Calculated properties

Crystal, Space group, Case, Method, Remark, Result
AgCNS, C2/c, -, r²SCAN, doubtful: it relaxed to a cell whose proportions differ from the given one's by over 8%, minimum optical phonon frequency ω_min at the Γ point (imaginary modes negative) 23.17 cm^-1; average high-frequency dielectric constant 4.404; orientationally averaged refractive index in the long-wavelength limit 2.099
Ca3PbF8, Pm-3m, "+1.6% biaxial strain in the (001) plane, other dimensions held", r²SCAN, -, minimum optical phonon frequency ω_min at the Γ point (imaginary modes negative) 88.01 cm^-1; average high-frequency dielectric constant 2.428; orientationally averaged refractive index in the long-wavelength limit 1.558; Δn (n_e − n_o) -0.005